compound; space group; theory; result
Rb2TcCl6; Fm-3m; r²SCAN+rVV10; "absolute value of eQV_zz/h at the technetium nucleus 0.027 MHz; max. NQR freq. (Tc) 0.005 MHz; zz component of the Cl electric-field-gradient tensor in its principal axis system 14.1 ×10²¹ V/m²; asymmetry parameter of the electric field gradient at Cl 0.01; absolute value of eQV_zz/h at the chlorine nucleus 27.9 MHz; max. NQR freq. (Cl) 14.0 MHz"
CaZrSe3; P6_3/mmc; r²SCAN+rVV10; "absolute value of eQV_zz/h at the zirconium nucleus 26.1 MHz; max. NQR freq. (Zr) 7.84 MHz; zz component of the Se electric-field-gradient tensor in its principal axis system -1.59 ×10²¹ V/m²; asymmetry parameter of the electric field gradient at Se 0.25"
CoIr3Ga4; I4/mmm; r2SCAN; "absolute value of eQV_zz/h at the gallium nucleus 5.90 MHz; max. NQR freq. (Ga) 3.01 MHz"
SrPtV2O8; P-3m1; r2SCAN; "absolute value of eQV_zz/h at the vanadium nucleus 0.226 MHz; max. NQR freq. (V) 0.048 MHz"
LaSc2ZrO; P4/mmm; r2SCAN; "absolute value of eQV_zz/h at the scandium nucleus 11.5 MHz; max. NQR freq. (Sc) 2.34 MHz; zz component of the Zr electric-field-gradient tensor in its principal axis system -16.5 ×10²¹ V/m²; asymmetry parameter of the electric field gradient at Zr 0.00; absolute value of eQV_zz/h at the zirconium nucleus 70.2 MHz; max. NQR freq. (Zr) 21.1 MHz"
SrAu8Al4; I4/mmm; r2SCAN; "absolute value of eQV_zz/h at the aluminum nucleus 3.13 MHz; max. NQR freq. (Al) 0.842 MHz"
orthorhombic ZnSb; Pbca; r2SCAN; "absolute value of eQV_zz/h at the antimony nucleus 265 MHz; max. NQR freq. (Sb) 75.5 MHz"
CsZn2CrBr8; R-3; r²SCAN+U+rVV10; "absolute value of eQV_zz/h at the zinc nucleus 10.3 MHz; max. NQR freq. (Zn) 3.08 MHz; zz component of the Cr electric-field-gradient tensor in its principal axis system -0.22 ×10²¹ V/m²; asymmetry parameter of the electric field gradient at Cr 0.00; absolute value of eQV_zz/h at the chromium nucleus 0.785 MHz; max. NQR freq. (Cr) 0.393 MHz"